Computed values

r2SCAN meta-GGA gives Pt$_{3}$In$_{7}$(s) a (V$_{compound}$ − V$_{elements}$)/V$_{elements}$ of -6.64 %, a formation energy (E$_{form}$) of -517.8 kJ/mol, an energy with respect to the most stable combination of other phases of 10.2 kJ/mol, a tensile modulus of 134.100 GPa, a B of 103.5 GPa and an isotropic shear modulus G of 52.2 GPa. r2SCAN meta-GGA gives Ba$_{3}$Pd$_{4}$Ge$_{4}$ (Immm, No. 71) an energy above hull (E$_{hull}$) of 51 meV per atom, an E$_{coh}$ per atom of 4.18 eV atom⁻¹, a total DOS at the Fermi energy of 0.51 per eV per atom, a γ$_{band}$ of 13.2 mJ/(mol K²) and a calculated density of 7.11 g/cm³. r2SCAN+rVV10 gives Ba$_{2}$TeI (R$\bar{3}$m, No. 166) an energy above hull (E$_{hull}$) of 0.0 meV per atom, an E$_{coh}$ per atom of 3.98 eV atom⁻¹, a total DOS at the Fermi energy of 0.45 per eV per atom, a γ$_{band}$ of 4.20 mJ/(mol K²), a calculated density of 5.20 g/cm³ and a SOC-corrected formation energy of -1.866 eV atom⁻¹. r2SCAN meta-GGA predicts that tetragonal ZnRh5Zr2B2 (P4/mbm, no. 127) has an energy above hull (E$_{hull}$) of 1 meV per atom, an E$_{coh}$ per atom of 6.08 eV atom⁻¹, a total DOS at the Fermi energy of 0.28 per eV per atom, a γ$_{band}$ of 6.7 mJ/(mol K²) and a calculated density of 9.72 g/cm³.